Simulation summary

Q: What does r2SCAN give for Ca5ScO6 in C2/m, No. 12?
A: The ρ(300 K) for 8 nm × 8 nm wire (r2SCAN, SOC-corrected where applicable) is 55.8 μΩ·cm, the Drude relaxation time at 300 K is 19.6 fs, the phonon-limited resistivity at 77 K from the Ziman formula (r2SCAN, including any spin-orbit correction) is 0.98 μΩ·cm, the r2SCAN plasma frequency is 3.10 eV, the relative increase in electron-phonon resistivity with temperature at 300 K in r²SCAN (spin-orbit correction included, if any) is 0.463 % per K and the ρ_max/ρ_min over directions (r2SCAN, SOC-corrected where applicable) is 1.27.

Q: What does r2SCAN give for LiAg2Zn in Fm-3m, No. 225 (spin-orbit: if heavy)?
A: The ρ(300 K) for 8 nm × 8 nm wire (r2SCAN, SOC-corrected where applicable) is 15.6 μΩ·cm.

Q: What does r2SCAN give for NiRhAs in P4/nmm, No. 129?
A: The ρ(300 K) for 8 nm × 8 nm wire (r2SCAN, SOC-corrected where applicable) is 51.5 μΩ·cm, the Drude relaxation time at 300 K is 33.0 fs, the phonon-limited resistivity at 77 K from the Ziman formula (r2SCAN, including any spin-orbit correction) is 2.31 μΩ·cm, the r2SCAN plasma frequency is 3.31 eV, the relative increase in electron-phonon resistivity with temperature at 300 K in r²SCAN (spin-orbit correction included, if any) is 0.357 % per K and the ρ_max/ρ_min over directions (r2SCAN, SOC-corrected where applicable) is 1.31.